Simulation summary

rhombohedral In2Zn3Se6 (R3, #146), V(In) center, crystallographic site 3a located at 0, 0, 0.5 / r2SCAN+rVV10 with HSE06 band edges (remark: further charges may be stable) / (2-/3-) charge transition level above the VBM: 1.69 eV / (2-/3-) charge transition level below the CBM: 0.19 eV
monoclinic SbAs3Se6 (P2_1/m, #11), V(Sb) center / hybrid DFT (HSE06) (remark: further charges may be stable) / (1+/3-) charge transition level above the VBM: 0.37 eV / (1+/3-) charge transition level below the CBM: 0.57 eV
monoclinic GaBiCa2O6 (P2_1/c, #14), V(O) center, 4e site (0.26, 0.7, 0.05) / hybrid DFT (HSE06) (remark: further charges may be stable) / (2+/1+) charge transition level above the VBM: 1.87 eV / (2+/1+) charge transition level below the CBM: 0.88 eV / (1+/0) charge transition level above the VBM: 1.87 eV / (1+/0) charge transition level below the CBM: 0.87 eV
α-molybdenum trioxide, Sb(Mo) center / hybrid DFT (HSE06) / (0/1-) charge transition level above the VBM: 2.31 eV / (0/1-) charge transition level below the CBM: 1.23 eV